Computed values

CoCrV4O12 in #1 / r2SCAN+U / electrons per atom (filled shells, Co 3d): 7.1 / band centre from the valence band top (filled shells, Co 3d): -4.03 eV / electrons per atom (filled shells, Cr 3d): 4.0 / band centre from the valence band top (filled shells, Cr 3d): -3.66 eV / electrons per atom (filled shells, V 3d): 2.9 / band centre from the valence band top (filled shells, V 3d): -5.43 eV
amorphous Ta91Ti9 oxide / r2SCAN+rVV10 (remark: a learned potential made the glass) / harmonic heat capacity (500 K): 0.364 J/(g K) / harmonic heat capacity (600 K): 0.377 J/(g K)
Y8Rh5C12 in #12 / PBEsol / electron phonon coupling lambda: 0.48 / three lowest branches share of lambda: 43 % / superconducting temperature: 0.62 K / superconducting temperature anisotropic: 0.78 K / superconducting temperature by McMillan's formula: 0.84 K / superconducting temperature by Allen and Dynes formula: 0.85 K
K3Cu5Te4 in #164 / HSE06+D3 / calculated band gap: 1.06 eV